[r2SCAN] AgGa2Se4 in P-42m, Mn substituting for Ag, 1 in 4: lattice constant a = 5.359 Å, lattice constant c = 6.175 Å, mean distance from the doped site to its 4 nearest neighbours = 2.518 Å, change in volume per atom = -0.563 %